- Tl2BaI4 in Cmmm: HSE06 calculated bandgap energy 2.62 eV
- RbBaCuSnSe4 in I-4: HSE06 calculated bandgap energy 1.60 eV
- Ti2TaMo3 in Cmmm, -1% [100] uniaxial strain: r²SCAN calculated bandgap energy 0.00 eV
- WC-type RuB: AM05 calculated bandgap energy 0.00 eV